DFT results

Compound, System, Functional, Remark, Result
amorphous ZrO2, "H on O's site, mean over sites", HSE, this method missed its lab check; a learned potential made the glass, "vertical charge transition level above the VBM, charge 0 to +1 3.71 eV; vertical charge transition level below the CBM, charge 0 to +1 1.51 eV"
amorphous HfO2, "interstitial Cu, mean over sites", HSE, this method missed its lab check; a learned potential made the glass; often inside a band, "vertical charge transition level above the VBM, charge +2 to +3 -0.62 eV; vertical charge transition level below the CBM, charge +2 to +3 6.20 eV"
amorphous TeO2, "interstitial H, mean over sites", HSE, this method missed its lab check; a learned potential made the glass; only 3 of 6 sites gave a value, "vertical charge transition level above the VBM, charge -1 to 0 0.79 eV; vertical charge transition level below the CBM, charge -1 to 0 3.10 eV"
"O-Hf-Si glass (16.7 at.% Hf and 16.7 at.% Si, balance O)", "Liᵢ defect, mean over sites", HSE, this method missed its lab check; a learned potential made the glass; only 1 of 6 sites gave a value, "vertical charge transition level above the VBM, charge 0 to +1 3.16 eV; vertical charge transition level below the CBM, charge 0 to +1 2.69 eV"
"O-Zr-Si glass (16.7 at.% Zr and 16.7 at.% Si, balance O)", "W_Zr defect, mean over sites", HSE, this method missed its lab check; a learned potential made the glass, "vertical charge transition level above the VBM, charge +2 to +1 3.99 eV; vertical charge transition level below the CBM, charge +2 to +1 1.57 eV; vertical charge transition level above the VBM, charge +1 to +2 1.43 eV; vertical charge transition level below the CBM, charge +1 to +2 4.14 eV; vertical charge transition level above the VBM, charge +1 to 0 5.09 eV; vertical charge transition level below the CBM, charge +1 to 0 0.47 eV"
"O-Al glass (40 at.% Al, balance O)", "Yb_Al defect, mean over sites", HSE, this method missed its lab check; a learned potential made the glass, "vertical charge transition level above the VBM, charge +1 to 0 2.48 eV; vertical charge transition level below the CBM, charge +1 to 0 2.94 eV; vertical charge transition level above the VBM, charge -1 to 0 3.39 eV; vertical charge transition level below the CBM, charge -1 to 0 2.08 eV"